Computed values

KCN in Cc (at 1.5 GPa) was studied in DFT (PBEsol), where its lattice constant a equals 7.078 Å, its mass density equals 1.772 g/cm³, its average nearest-neighbor distance ⟨d$_{NN}$⟩ equals 1.703 Å, its minimum first-shell distance around N equals 1.176 Å, its largest N–ligand distance in the first coordination shell equals 1.176 Å and its change in cell volume equals -7.973 %. Measurements on KCN (cubic, Fm-3m) at ambient pressure find a density of 1.553 g/cm³ (single crystal, 298 K). Sb-site Sn ($\mathrm{Sn_{Sb}}$) in InHf$_{6}$Sb in Pm$\bar{3}$ (1 in 4) was studied in r2SCAN meta-GGA, where its lattice constant a equals 5.561 Å, its average distance from the impurity site to the 12 nearest atoms equals 3.121 Å and its relative change in volume per atom equals 0.132 %. ordered Ba$_{0.6}$Sr$_{0.4}$TiO$_{3}$ in C2/m was studied in r2SCAN+D3, where its lattice constant a equals 16.739 Å, its lattice parameter b equals 5.585 Å, its c lattice constant equals 6.840 Å and its β equals 105.80 °. Be-site B ($\mathrm{B_{Be}}$) in BeCN$_{2}$ in I$\bar{4}$2d (1 in 12) was studied in r2SCAN meta-GGA, where its lattice constant a equals 7.676 Å, its c lattice constant equals 5.023 Å, its average distance from the impurity site to the 4 nearest atoms equals 1.577 Å and its relative change in volume per atom equals -1.778 %.